First-principles data

According to DFT (r2SCAN), Fe64B22Si14 glass (remark: a learned potential made the glass) has a mass density ρm of 6.76 g/cm^3.